Simulation summary

Compound	Space group	System	Functional	Remark	Lattice thermal conductivity along the a axis within a single 100 nm grain [W m⁻¹ K⁻¹]	Lattice contribution to the thermal conductivity along b within one grain of size 100 nm [W m⁻¹ K⁻¹]	κ$_L$ ∥ c (within one 100 nm grain) [W m⁻¹ K⁻¹]
Ca2(Se2O5)(SeO3)	P-1	at 600 K	r2SCAN meta-GGA	-	0.98	0.70	0.93
LiSmO$_2$	#14	temp. 300 K	r2SCAN meta-GGA	-	2.2	1.9	2.0
MgGaAlTe4	I-4	at 600 K	r²SCAN+rVV10	-	1.2	1.2	1.7
lithium hexafluorohafnate	#162	temp. 300 K	r2SCAN meta-GGA	-	2.6	2.6	3.2
Ba2CrNbO6	P63/mmc	at 300 K	r²SCAN+U	-	3.4	3.4	3.0
MgNiP$_2$O$_7$	#2	temp. 600 K	r²SCAN+U	-	2.4	2.9	2.7
NaNdS$_2$	#166	temp. 300 K	r2SCAN meta-GGA	-	3.2	3.2	0.97
Ca$_2$MoF$_8$	#12	temp. 300 K	r²SCAN+U	-	1.7	3.9	1.7
inverse spinel magnesium gallate	#74	temp. 300 K	r2SCAN meta-GGA	-	13	12	11
MgZnSeS	R3m	at 600 K	r2SCAN meta-GGA	-	5.6	5.6	3.3
Fe2Se3S	Pm	at 300 K	r2SCAN meta-GGA	-	12	18	12
V(SeO$_3$)$_2$	#14	temp. 600 K	r²SCAN+U	-	2.6	1.4	1.9
Ca10(PO4)6S	P-3	at 300 K	r2SCAN meta-GGA	-	1.1	1.1	1.6
Ca$_2$BiH	#129	temp. 300 K	r2SCAN meta-GGA	-	2.8	2.8	1.7
Y$_3$O$_2$(SeO$_3$)$_2$Cl	#62	temp. 600 K	r2SCAN meta-GGA	-	1.2	0.99	1.1
zinc titanium nitride	#122	temp. 300 K	r2SCAN meta-GGA	-	11	11	12
L10 VPt	-	temp. 600 K	r2SCAN meta-GGA	metallic, and in good metals electrons carry most of the heat; by r2SCAN, their part is 56 W/(m K) at 300 K; the lattice part leaves out scattering by electrons, so may be too high	9.2	9.2	2.6
ZnSnAs2	R3m	at 300 K	r²SCAN+rVV10	-	7.7	7.7	4.1
pseudo-hollandite RbCr$_5$Se$_8$	-	temp. 300 K	r2SCAN meta-GGA	-	1.3	3.4	0.98
BaLa2O4	Cmcm	at 300 K	r2SCAN meta-GGA	-	4.1	2.2	1.8
Cs$_2$HgSe$_2$	#55	temp. 300 K	r²SCAN+rVV10	-	0.43	0.40	0.44
AlSbSe$_4$	#12	temp. 300 K	r²SCAN+rVV10	metallic, and in good metals electrons carry most of the heat; the lattice part leaves out scattering by electrons, so may be too high	0.70	6.6	5.2
CuPS3	P42/mnm	at 600 K	r2SCAN meta-GGA	-	0.98	0.98	1.2
La$_2$ZnPdO$_6$	#14	temp. 300 K	r2SCAN meta-GGA	-	2.9	2.5	2.9